Simulation summary

LDA run on Xe (xenon) in Fm-3m, no. 225 finished: cell volume V = 200.1 Å³, number of atoms in the cell = 4
r2SCAN run on K4NiP2S8 in P-1 finished: volume of the unit cell = 390.9 Å³, number of formula units Z = 1
r2SCAN run on YGaSe₂ in R-3m, no. 166 finished: volume of the conventional unit cell (hexagonal axes) = 318.2 Å³, number of formula units Z = 3
r2SCAN run on Cs4LiMgFe2(CN)12 in R-3m finished: volume of the conventional unit cell (hexagonal axes) = 1719 Å³, number of formula units Z = 3, volume per atom = 17.91 Å³
PET-MAD-S 1.6 (machine-learned potential) run on Ba2WAlO6 in Fm-3m finished: volume of the unit cell (Z = 4) = 496.2 Å³, volume per atom = 12.40 Å³
r2SCAN+rVV10 run on C₃₀H₁₈F₄ in P-1, no. 2 finished: unit-cell volume (Z = 1) = 490.4 Å³
SevenNet-l3i5 (machine-learned potential) run on Sr4As2O in I4mm finished: unit-cell volume (14 atoms) = 394.6 Å³
EAM (force field) run on ZrCo₅ in Cmmm, no. 65 finished: unit cell volume = 150.9 Å³, number of formula units Z = 2